r2SCAN meta-GGA gives tetragonal Ca$_{2}$OClF [I-4m2, tetragonal] a net spin moment of 0.00 Bohr magnetons per atom.